Calculated properties

Task: estimate the r²SCAN+rVV10 shifted to the HSE06 gap result for BiBr8KSn2 (#10).
Answer: static index of refraction (electronic only) 2.24, optical dielectric constant 5.00, refractive index at 589 nm 2.45, zero-frequency electronic birefringence Δn(0) 0.113, optical anisotropy Δn (589 nm) 0.254 and direct absorption onset at α = 1 μm⁻¹ 2.57 eV

Task: estimate the r²SCAN+rVV10 shifted to the HSE06 gap result for MnSbS2Br (C2/m).
Answer: static index of refraction (electronic only) 2.81, optical dielectric constant 7.91, refractive index at 589 nm 3.11, zero-frequency electronic birefringence Δn(0) 0.323, optical anisotropy Δn (589 nm) 0.458 and direct absorption onset at α = 1 μm⁻¹ 2.70 eV

Task: estimate the r²SCAN+rVV10 shifted to the HSE06 gap result for C11H16N2O2SiW (#2).
Answer: static index of refraction (electronic only) 1.91, optical dielectric constant 3.66, refractive index at 589 nm 2.02, zero-frequency electronic birefringence Δn(0) 0.279, optical anisotropy Δn (589 nm) 0.411 and Abbe number (νd) 9.3

Task: estimate the r²SCAN+U+rVV10 shifted to the HSE06 gap result for KMoCl6 (Cm).
Answer: static index of refraction (electronic only) 2.16, optical dielectric constant 4.68, refractive index at 589 nm 2.92, zero-frequency electronic birefringence Δn(0) 0.206, optical anisotropy Δn (589 nm) 0.716 and direct absorption onset at α = 1 μm⁻¹ 1.72 eV

Q: What does r²SCAN shifted to the HSE06 gap give for BaHgOsO6 (C2)?
A: The static index of refraction (electronic only) is 2.30, the optical dielectric constant is 5.29, the refractive index at 589 nm is 2.60, the zero-frequency electronic birefringence Δn(0) is 0.292, the optical anisotropy Δn (589 nm) is 0.411 and the direct absorption onset at α = 1 μm⁻¹ is 2.47 eV.

Task: estimate the r²SCAN shifted to the HSE06 gap result for C2LiO6Rh (#148).
Answer: static index of refraction (electronic only) 2.01, optical dielectric constant 4.04, refractive index at 589 nm 2.07, zero-frequency electronic birefringence Δn(0) 0.348, optical anisotropy Δn (589 nm) 0.392 and Abbe number (νd) 21

Q: What does r²SCAN+U+rVV10 shifted to the HSE06 gap give for Cl2H2MgMnO2 (#156)?
A: The static index of refraction (electronic only) is 1.75, the optical dielectric constant is 3.05, the refractive index at 589 nm is 1.77, the zero-frequency electronic birefringence Δn(0) is 0.011, the optical anisotropy Δn (589 nm) is 0.009 and the Abbe number (νd) is 49.

Q: What does r²SCAN shifted to the HSE06 gap give for Ba2CaCrO6 (#225)?
A: The static index of refraction (electronic only) is 2.54, the optical dielectric constant is 6.47, the refractive index at 589 nm is 3.32, the direct absorption onset at α = 1 μm⁻¹ is 1.90 eV, the computed optical absorption onset relative to Eg is 0.25 eV and the direct absorption onset at α = 10 μm⁻¹ is 2.23 eV.

Q: What does r²SCAN+rVV10 shifted to the HSE06 gap give for C7H5N3O2 (P-1)?
A: The static index of refraction (electronic only) is 1.86, the optical dielectric constant is 3.48, the refractive index at 589 nm is 1.94, the zero-frequency electronic birefringence Δn(0) is 0.711, the optical anisotropy Δn (589 nm) is 0.809 and the Abbe number (νd) is 15.